Simulation summary

monoclinic InGaZnO4 (IGZO) [P2/m, No. 10], N incorporated on the O sublattice next to Sn incorporated on the In sublattice (NO–SnIn), ordered alloy phase by HSE06 hybrid DFT (remark: shallow levels aren't counted) => most negative stable charge state 0 e
beta-silicon nitride, Al incorporated on the Si sublattice next to Mg incorporated on the Si sublattice (AlSi–MgSi) by HSE06 hybrid DFT (remark: shallow levels aren't counted) => most negative stable charge state -3 e
monoclinic HfO2 [P21/c], C on O's site next to Ti on Hf's site by HSE06 hybrid DFT (remark: some electrons of C_O–Ti_Hf(-3) may be the host's own; shallow levels aren't counted) => most negative stable charge state -3 e
wurtzite gallium nitride [P63mc, No. 186], As incorporated on the N sublattice next to Li incorporated on the Ga sublattice (AsN–LiGa) by HSE06 hybrid DFT (remark: As_N–Li_Ga can rearrange into a lower defect; shallow levels aren't counted) => most negative stable charge state -2 e
4H-silicon carbide, Cl incorporated on the C sublattice next to an interstitial H atom (Cl_C–H_i) by HSE06 hybrid DFT (remark: shallow levels aren't counted) => most negative stable charge state -1 e
wurtzite BeO [P63mc], F on O's site next to interstitial H by HSE06 hybrid DFT (remark: some electrons of F_O–H_i(-4) may be the host's own; F_O–H_i(-4) may not be converged; shallow levels aren't counted) => most negative stable charge state -4 e
h-BN [P63/mmc], Al on B's site next to Al on B's site by HSE06 hybrid DFT (remark: Al_B–Al_B(-1) has rearranged away from the named sites; shallow levels aren't counted) => most negative stable charge state -1 e